Calculated properties

PBEsol gives CoPdNi4 in C2/m (-3% uniaxial strain along [100]) a magnetic moment of 0.8 μB/atom.
r²SCAN gives CeRhIn5 in P4/mmm a magnetic moment of 0.0 μB/atom.